Crystal	Symmetry	Method	Bulk elastic modulus [GPa]	observed
Cd2 H2 O3	P-3m1, #164	r²SCAN+D4	60	-
Ca2 Ni1 O6 Ta1	P21/m, #11	r²SCAN+U	161	-
Cd4 La1 Y1	F-43m, #216	HSE03	55	-
Cs3 Na1 S1	Pm-3m, #221	PBEsol	8	-
NpFe2Ge2	C2/m	r2SCAN	101	-
ordered Cd0.25Zn0.75Se	P-4m2, #115	PET-OMat-S (machine-learned potential)	53	-
AlVO4	P-1	r2SCAN	122	-
Cu1 Sb3 Sn2	Cc, #9	r2SCAN	49	-
zinc-blende lithium bromide	-	r2SCAN	21	LiBr (rocksalt, Fm-3m): bulk modulus 23.56 GPa (298 K, isothermal, from compiled elastic constants)
Nb36Ga17SiC18	P-6m2	r2SCAN	189	-
C12H16Cl4N2Pd	C2/m, #12	r²SCAN+rVV10	14	-
OsC4O4Cl2	C2/c	r²SCAN+rVV10	12	-
Ba3Nb2O2(PO4)4	P-1	r2SCAN	54	-
Ga1 In5 N6	P2/m, #10	MACE-MPA-0 (machine-learned potential)	175	-
Ag1 As1 Ge1	C2, #5	r²SCAN+rVV10	63	-
Al4 O12 Si3	P-1, #2	r2SCAN	189	-